DFT results

* cubic BaSrAuP in F-43m: DFT (r2SCAN) minimum optical phonon frequency ω_min at the Γ point (imaginary modes negative) 68.59 cm-1, directionally averaged linear coefficient of thermal expansion (CTE) at 300 K 17.95 ppm/°C, heat-capacity-weighted average of the mode Grüneisen parameters at 300 K 1.704, heat capacity C_p at 300 K 100.24 J/(mol K), entropy S at T = 298.15 K 189.28 J/(mol K)
* tetragonal Ca5Zn3 in I4/mcm: DFT (r2SCAN) energy above the convex hull 0.0 meV per atom, cohesive energy 2.05 eV/atom, N(E_F) 0.89 per eV per atom, γ_band 16.80 mJ/(mol K²), calculated density 2.80 g/cm^3
* NbCdGa2 in P4/mmm: PBEsol+DMFT coefficient of the T-linear term in the electronic heat capacity 6.824 mJ/(mol K²)
* tetragonal AlPO4 (aluminium orthophosphate) in I-4: DFT (PBEsol) minimum optical phonon frequency ω_min at the Γ point (imaginary modes negative) 112.5 cm-1, directionally averaged linear coefficient of thermal expansion (CTE) at 300 K 14.84 ppm/°C, heat-capacity-weighted average of the mode Grüneisen parameters at 300 K 0.493, heat capacity C_p at 300 K 92.88 J/(mol K), entropy S at T = 298.15 K 97.86 J/(mol K); vs lab value: AlPO4 (hexagonal, P3121): standard entropy 90.8 J/(mol K) (298 K); AlPO4 (high cristobalite, cubic, F-43m): linear thermal expansion coefficient 1.93 10⁻⁶/K (above transition at 202 C, high-temperature XRD); AlPO4 (phase not stated): heat capacity 93.2 J/(mol K) (single crystal, 298 K); AlPO4 (α-quartz type, P3121): Grüneisen parameter 0.608 (298 K, ultrasonic pulse)
* Sc2CoPb in P4/mmm: PBEsol+DMFT coefficient of the T-linear term in the electronic heat capacity 9.160 mJ/(mol K²)
* monoclinic NaBS2O8 in P2/c: DFT (r2SCAN) phonon entropy S_ph(50 K) 19 J/(mol K), phonon entropy S_ph(100 K) 56 J/(mol K), phonon entropy S_ph(200 K) 130 J/(mol K), phonon entropy S_ph(298 K) 192 J/(mol K), phonon entropy S_ph(600 K) 342 J/(mol K), phonon entropy S_ph(1000 K) 478 J/(mol K)
* rhombohedral K8Na3Tl13 in R-3m: DFT (r2SCAN) energy above the convex hull 0.0 meV per atom, cohesive energy 1.74 eV/atom, N(E_F) 0.20 per eV per atom, γ_band 11.3 mJ/(mol K²), calculated density 6.04 g/cm^3, energy of formation including the spin-orbit interaction -0.239 eV/atom
* tetragonal WCoPt14 in P4/mmm: DFT (r2SCAN) energy above the convex hull 22 meV per atom, cohesive energy 5.90 eV/atom, N(E_F) 0.99 per eV per atom, γ_band 37.3 mJ/(mol K²), calculated density 20.45 g/cm^3, energy of formation including the spin-orbit interaction -0.122 eV/atom
* tetragonal CoSi2 (cobalt disilicide) in I4/mcm: PBEsol+DMFT coefficient of the T-linear term in the electronic heat capacity 2.763 mJ/(mol K²); vs lab value: CoSi2 (Fm-3m): Sommerfeld coefficient 3.69 mJ/(mol K²) (low-temperature specific heat)
* CaMgPb in Pnma: DFT (r2SCAN) minimum optical phonon frequency ω_min at the Γ point (imaginary modes negative) 50.27 cm-1, directionally averaged linear coefficient of thermal expansion (CTE) at 300 K 17.21 ppm/°C, heat-capacity-weighted average of the mode Grüneisen parameters at 300 K 1.468, heat capacity C_p at 300 K 73.56 J/(mol K), entropy S at T = 298.15 K 116.82 J/(mol K)
* Ta2AlC MAX phase in P63/mmc: r2SCAN+DMFT at 600 K with a fixed double counting DMFT magnetic-ion character of the band-edge states (lesser of the two edge values, 0 if there is no gap or a broad band defines it) 0.00 %, electronic heat capacity coefficient by DMFT 2.96 mJ/(mol K²); vs lab value: Sommerfeld coefficient 7.08 mJ/(mol K²) (211 MAX phase, low-temperature heat capacity)
* tetragonal Ti4Sn2C in I4/mmm: DFT (r2SCAN) energy above the convex hull 43 meV per atom, cohesive energy 5.27 eV/atom, N(E_F) 0.42 per eV per atom, γ_band 6.86 mJ/(mol K²), calculated density 6.02 g/cm^3, energy of formation including the spin-orbit interaction -0.579 eV/atom